{"formula": "CuScAsCl", "sg": "R3m", "xc": "PBE+D3(BJ)", "conventional cell volume (hexagonal axes) [Å³]": 264.7, "number of formula units Z": 3}
{"formula": "LaPt5Al2", "sg": "I4/mmm", "xc": "PET-OMat-S (machine-learned potential)", "cell volume V [Å³]": 270.5, "number of formula units Z": 2, "volume per atom [Å³]": 16.91}
{"formula": "WTaO₃", "sg": "Cm", "xc": "DFT (PBEsol)", "cell volume V [Å³]": 221.4, "number of atoms in the cell": 20, "volume per atom [Å³]": 11.07}
{"formula": "germanium ditelluride", "sg": "P2₁/c", "xc": "rev-vdW-DF2", "unit-cell volume (Z = 4) [Å³]": 380.9, "volume per atom [Å³]": 31.74}